Calculated properties

When a SrSn (001)/NdCuS2 (001) stack is calculated with r2SCAN+rVV10 (remark: this method failed a lab check: work of separation), the work of separation per unit area is 1.05 J/m2.
When a BaMoO3 (100)/RbF (100) stack is calculated with r2SCAN+rVV10 (remark: this method failed a lab check: work of separation), the work of separation per unit area is 1.73 J/m2.